Crystal, Space group, Theory, Result
beta-Si3N4, P63/m, WC, unit cell volume (14 atoms) 148.1 Å³; volume per atom 10.58 Å³
hexagonal lanthanum chloride, -, revPBE+D3(BJ), unit cell volume 208.0 Å³; number of formula units Z 2
In2Ga4TeS3Se2, Cm, r2SCAN+D3(BJ), conventional cell volume 633.6 Å³; number of formula units Z 2
monoclinic CdMgSrP₂, "P2₁/c, no. 14", PBEsol, conventional cell volume (Z = 4) 457.2 Å³; volume per atom 22.86 Å³
HgIn2SeS3, R-3m, r2SCAN+rVV10, "cell volume V (hexagonal axes, 42 atoms) 1003 Å³"
triclinic Pd₄Ge₄SeS₃, "P1, no. 1", r2SCAN, unit cell volume 211.7 Å³; number of formula units Z 1; volume per atom 17.64 Å³
monoclinic YCaO₂Cl, "C2/m, no. 12", r2SCAN, unit cell volume (20 atoms) 377.8 Å³
orthorhombic MnFe₂, "Cmcm, no. 63", r2SCAN, unit cell volume 121.0 Å³; number of formula units Z 4; volume per atom 10.08 Å³
hexagonal Ru₄SiGe, "P-6m2, no. 187", PET-OMat-S (machine-learned potential), cell volume (6 atoms) 82.78 Å³; volume per atom 13.80 Å³
L10 IrTi, -, r2SCAN-L, unit cell volume 30.09 Å³; number of atoms in the cell 2; volume per atom 15.04 Å³
hexagonal Zn₅C₂Te, "P-62m, no. 189", MACE-MPA-0+D3(BJ) (machine-learned potential), cell volume (Z = 1) 133.8 Å³
As2O5, P41212, HSE06, cell volume V 343.0 Å³; number of formula units Z 4